Computed values

According to r²SCAN, orthorhombic Nb14WMo in Cmmm has a plasma frequency of 6.49 eV, a rms Fermi velocity of 4.86 ×10⁵ m/s, a resistivity times mean free path of 6.16 ×10⁻¹⁶ Ω m², a lowest plasma frequency of 5.60 eV, a highest plasma frequency of 7.66 eV and a resistivity times mean free path along best axis of 4.48 ×10⁻¹⁶ Ω m². According to r²SCAN, monoclinic Sr2ZrTaO6 in C2/m has a plasma frequency of 3.48 eV, a rms Fermi velocity of 5.29 ×10⁵ m/s, a resistivity times mean free path of 21.4 ×10⁻¹⁶ Ω m², a lowest plasma frequency of 3.34 eV, a highest plasma frequency of 3.59 eV and a resistivity times mean free path along best axis of 20.5 ×10⁻¹⁶ Ω m². At the r²SCAN level, tetragonal Ti3MoIr2 in P4/mmm shows a plasma frequency of 3.18 eV, a rms Fermi velocity of 2.93 ×10⁵ m/s, a resistivity times mean free path of 16.7 ×10⁻¹⁶ Ω m², a lowest plasma frequency of 2.72 eV, a highest plasma frequency of 3.38 eV and a resistivity times mean free path along best axis of 14.1 ×10⁻¹⁶ Ω m². According to r²SCAN, orthorhombic Ta5Al in Cmmm has a plasma frequency of 4.30 eV, a rms Fermi velocity of 3.67 ×10⁵ m/s, a resistivity times mean free path of 10.6 ×10⁻¹⁶ Ω m², a lowest plasma frequency of 3.39 eV, a highest plasma frequency of 5.28 eV and a resistivity times mean free path along best axis of 6.97 ×10⁻¹⁶ Ω m². According to r²SCAN, LaNiAgSi2 in P4/nmm has a plasma frequency of 4.50 eV, a rms Fermi velocity of 6.47 ×10⁵ m/s, a resistivity times mean free path of 16.2 ×10⁻¹⁶ Ω m², a lowest plasma frequency of 2.84 eV, a highest plasma frequency of 5.13 eV and a resistivity times mean free path along best axis of 12.5 ×10⁻¹⁶ Ω m². At the r²SCAN level, MgAuIn2 in Cmcm shows a plasma frequency of 5.84 eV, a rms Fermi velocity of 9.10 ×10⁵ m/s, a resistivity times mean free path of 14.7 ×10⁻¹⁶ Ω m², a lowest plasma frequency of 4.86 eV, a highest plasma frequency of 6.53 eV and a resistivity times mean free path along best axis of 12.7 ×10⁻¹⁶ Ω m². At the r²SCAN level, V2IrSi in Immm shows a plasma frequency of 4.83 eV, a rms Fermi velocity of 4.67 ×10⁵ m/s, a resistivity times mean free path of 10.7 ×10⁻¹⁶ Ω m², a lowest plasma frequency of 3.04 eV, a highest plasma frequency of 5.82 eV and a resistivity times mean free path along best axis of 7.84 ×10⁻¹⁶ Ω m². At the r²SCAN level, tetragonal SrY2In2 in P4/mbm shows a plasma frequency of 2.57 eV, a rms Fermi velocity of 3.86 ×10⁵ m/s, a resistivity times mean free path of 32.3 ×10⁻¹⁶ Ω m², a lowest plasma frequency of 1.67 eV, a highest plasma frequency of 3.77 eV and a resistivity times mean free path along best axis of 17.0 ×10⁻¹⁶ Ω m².